Computed values

* ZrSnS2Se2 (Pm), two-dimensional crystal, 2 layers thick: PBE+D3(BJ) energy of cleavage 0.37 J/m^2
* SnO (Pmn2_1), two-dimensional crystal, 1 ML: PBE+D3(BJ) energy of cleavage 0.39 J/m^2
* C (R-3m), two-dimensional crystal, 2 layers thick: rVV10 energy of cleavage 0.46 J/m^2
* GaTaTe4 (P2/m), two-dimensional crystal, 3 layers thick: PBE+D3(BJ) energy of cleavage 0.54 J/m^2
* BiSbTe3 (R3m), two-dimensional crystal, 1 ML: PBE+D3(BJ) energy of cleavage 0.47 J/m^2
* 3R-TaSe2 (R3m), sheet, 1 layer: PBE+D3(BJ) energy of cleavage 0.57 J/m^2
* Sc2SeTe2 (R3m), two-dimensional crystal, 2 layers thick: PBE+D3(BJ) energy of cleavage 0.41 J/m^2
* BN (P-6m2), two-dimensional crystal, 3 layers thick: rev-vdW-DF2 energy of cleavage 0.38 J/m^2
* WSSe (R3m), sheet, 2 layers: PET-MAD-S 1.6+D3(BJ) (machine-learned potential) energy of cleavage 0.52 J/m^2
* W2S3Se (P2_1/m), two-dimensional crystal, 2 layers thick: PBE+D3(BJ) energy of cleavage 0.57 J/m^2
* BiSbSeTe2 (R3m), two-dimensional crystal, 1 ML: PET-OMat-S+D3(BJ) (machine-learned potential) energy of cleavage 0.39 J/m^2
* VAsO5 (P-1), two-dimensional crystal, 2 layers thick: MACE-MPA-0+D3(BJ) (machine-learned potential) energy of cleavage -0.05 J/m^2